Calculated properties

Pnma IrSi(010)/P6<sub>3</sub>/mmc Ru(10-10), lattice match 2 by r2SCAN+rVV10 => separation work 4.63 J m-2, minimum atom–atom distance between film and substrate 2.28 angstrom, contact potential difference (CPD) 0.0824 eV
Pm-3m YPd<sub>3</sub>(100)/Fm-3m TaN(100), lattice match 2 by r2SCAN+rVV10 => separation work 2.79 J m-2, minimum atom–atom distance between film and substrate 2.42 angstrom, contact potential difference (CPD) 1.79 eV
CuPd(110) coating on LaAlO<sub>3</sub>(10−14) by r2SCAN+rVV10 (remark: this method failed a lab check: a work of adhesion's change between two substrates) => ideal work of separation (W<sub>sep</sub>) 1.43 J m-2, adhesion energy W<sub>ad</sub> (capped at twice the metal's surface energy) 1.43 J m-2, contact angle 106 deg
Cu(111) coating on NbSi<sub>2</sub>(11−21) by r2SCAN+rVV10 => ideal work of separation (W<sub>sep</sub>) 3.16 J m-2, adhesion energy W<sub>ad</sub> (capped at twice the metal's surface energy) 3.16 J m-2, contact angle 45 deg, equilibrium interfacial distance d<sub>0</sub> 1.85 angstrom
Pm-3m NdCd(110)/Pmc2<sub>1</sub> AlGaN<sub>2</sub>(100) [wurtzite (11-20)] by r2SCAN+rVV10 (remark: this method failed a lab check: work of separation) => separation work 2.01 J m-2
Sr(111) coating on Ti<sub>2</sub>N(111) by r2SCAN+rVV10 => ideal work of separation (W<sub>sep</sub>) 1.36 J m-2, adhesion energy W<sub>ad</sub> (capped at twice the metal's surface energy) 0.859 J m-2, contact angle 0 deg, equilibrium interfacial distance d<sub>0</sub> 2.67 angstrom
Fd-3m SrPd<sub>2</sub>(100)/Pm-3m LuMg(100) by r2SCAN+rVV10 => separation work 3.06 J m-2, minimum atom–atom distance between film and substrate 2.50 angstrom, contact potential difference (CPD) 0.62 eV
P6/mmm YbSi<sub>2</sub>(11-20)/P6<sub>3</sub>/mmc Ti<sub>3</sub>AlC<sub>2</sub>(0001) by r2SCAN+rVV10 => separation work 3.25 J m-2, minimum atom–atom distance between film and substrate 2.48 angstrom, contact potential difference (CPD) -0.83 eV